r²SCAN predicts that Hf4AuC2As [P-6m2, hexagonal] has an imaginary part of the interband dielectric function at 0.5 eV of 50, an imaginary part of the interband dielectric function at 0.75 eV of 43, an imaginary part of the interband dielectric function at 1 eV of 37, an imaginary part of the interband dielectric function at 1.25 eV of 40, an imaginary part of the interband dielectric function at 1.5 eV of 16 and an imaginary part of the interband dielectric function at 2 eV of 9.0.
r²SCAN predicts that intermetallic Au6In [R-3, rhombohedral] has an imaginary part of the interband dielectric function at 0.5 eV of 49, an imaginary part of the interband dielectric function at 0.75 eV of 22, an imaginary part of the interband dielectric function at 1 eV of 16, an imaginary part of the interband dielectric function at 1.25 eV of 9.4, an imaginary part of the interband dielectric function at 1.5 eV of 5.9 and an imaginary part of the interband dielectric function at 2 eV of 4.9.
r²SCAN predicts that intermetallic Ca5AuIn4 [P4/mmm, tetragonal] has an imaginary part of the interband dielectric function at 0.5 eV of 47, an imaginary part of the interband dielectric function at 0.75 eV of 23, an imaginary part of the interband dielectric function at 1 eV of 13, an imaginary part of the interband dielectric function at 1.25 eV of 14, an imaginary part of the interband dielectric function at 1.5 eV of 15 and an imaginary part of the interband dielectric function at 2 eV of 8.8.
r²SCAN gives intermetallic MgIn5Sn2 [Pbam, orthorhombic] an imaginary part of the interband dielectric function at 3 eV of 5.7 and an imaginary part of the interband dielectric function at 5 eV of 1.2.
r²SCAN predicts that intermetallic Mg4Pd5Sn [P4/mmm, tetragonal] has an imaginary part of the interband dielectric function at 3 eV of 7.4 and an imaginary part of the interband dielectric function at 5 eV of 5.3.
r²SCAN gives magnesium antimonide (Mg2Sb) [I4/mmm, tetragonal] an imaginary part of the interband dielectric function at 0.5 eV of 0.52, an imaginary part of the interband dielectric function at 0.75 eV of 1.0, an imaginary part of the interband dielectric function at 1 eV of 2.3, an imaginary part of the interband dielectric function at 1.25 eV of 12, an imaginary part of the interband dielectric function at 1.5 eV of 17 and an imaginary part of the interband dielectric function at 2 eV of 21.
r2SCAN+rVV10 predicts that strontium palladium gold antimonide (Sr2PdAu3Sb4) [P-4m2, tetragonal] has an imaginary part of the interband dielectric function at 0.5 eV of 55, an imaginary part of the interband dielectric function at 0.75 eV of 46, an imaginary part of the interband dielectric function at 1 eV of 24, an imaginary part of the interband dielectric function at 1.25 eV of 15, an imaginary part of the interband dielectric function at 1.5 eV of 9.8 and an imaginary part of the interband dielectric function at 2 eV of 13.
r²SCAN predicts that intermetallic CaLaPd4 [F-43m, cubic] has an imaginary part of the interband dielectric function at 3 eV of 17 and an imaginary part of the interband dielectric function at 5 eV of 7.5.